* Al2Au2U in No. 129: r2SCAN meta-GGA resistivity–mean free path product along the worst axis 21.7 ×10⁻¹⁶ Ω m²
* Cs2CuVSe4 in Fddd: r2SCAN+rVV10 energy separation between the two highest valence bands 0.00 eV
* TbTm4OsTe4 in P21/m: r2SCAN+rVV10 (remark: 4f moments left out) magnetic moment 0.0 μ_B/atom
* TmN(100)/ZnAs(100) stack: r2SCAN+rVV10 work of separation per unit area 0.728 J/m², d_min (film–substrate) 1.98 angstrom, interface dipole -1.48 eV